First-principles data

Hf$_5$ZrO$_6$ (hafnium zirconium oxide) (space group No. 174) (shear strain of +4.5% between the [1$\bar{1}$00] and [0001] directions) was studied in DFT (PBEsol), where its lowest optical phonon at the zone centre (negative if imaginary) equals 128.4 cm⁻¹. Within r2SCAN meta-GGA, intermetallic GdCu$_4$Au (space group No. 216) is found to have a wavelength (dip in reflectance) of 740 nm and a reflectance (dip in reflectance) of 38 %. LiMnVF$_6$ (lithium manganese vanadium fluoride) (space group No. 102) was studied in r2SCAN+U shifted to the HSE06 gap, where its refractive index at long wavelengths equals 1.51, its electronic permittivity equals 2.28, its refractive index at 589 nm equals 1.52, its birefringence at long wavelengths equals 0.019, its birefringence at 589 nm equals 0.019 and its Abbe number equals 63. GaAtCl (space group No. 12) was studied in HSE06 hybrid DFT, where its calculated least direct gap equals 2.46 eV, its calculated band gap with spin-orbit coupling equals 2.05 eV and its calculated least direct gap with spin-orbit coupling equals 2.05 eV. Be$_2$CuAlTe$_4$ (beryllium copper aluminum telluride) (space group No. 121) was studied in r2SCAN meta-GGA, where its bulk modulus equals 58 GPa. Within r2SCAN+rVV10, KHCl$_2$ (space group No. 140) is found to have an elastic constant (C11) of 37.9 GPa, an elastic constant (C12) of 18.1 GPa, an elastic constant (C13) of 10.7 GPa, an elastic constant (C33) of 23.6 GPa, an elastic constant (C44) of 8.3 GPa and an elastic constant (C66) of 18.4 GPa. Within HSE06 hybrid DFT, BaYCuS$_3$ (barium yttrium copper sulfide) (space group No. 63) is found to have a calculated least direct gap of 2.36 eV. Within HSE06 + SOC, n-type carriers in AsSe$_2$ (space group No. 12) is found to have a Seebeck coefficient at 600 K (doping 1e+18 per cm³) of -611 μV/K, a Seebeck coefficient at 600 K (doping 1e+19 per cm³) of -414 μV/K, a Seebeck coefficient at 600 K (doping 1e+20 per cm³) of -223 μV/K and a Seebeck coefficient at 600 K (doping 1e+21 per cm³) of -72 μV/K.